Calculated properties

| crystal | space group | system | theory | remark | formation energy with the Fermi level at midgap [eV] |
|---|---|---|---|---|---|
| SrSbS2F | P-1 | N on S's site, site 2i at 0.16 0.38 0.38, in the growth that favours it most | r²SCAN+rVV10 with HSE06 band edges | - | 2.73 |
| Na3SbO3 | I-43m | sodium vacancy (VNa), in the growth that favours it most | r²SCAN with HSE06 band edges | further charges may be stable | 1.10 |